First-principles data

- PdNiAgIn2 intermetallic (space group P3m1): LAK average DOS within approximately ±0.2 eV of the Fermi level 0.534 states/eV per atom
- vanadium ditelluride (space group P63mc), under an applied pressure of 2 GPa: rev-vdW-DF2+SOC average DOS within approximately ±0.2 eV of the Fermi level 0.722 states/eV per atom, maximum magnitude of the site-projected orbital moment 0.010 Bohr magnetons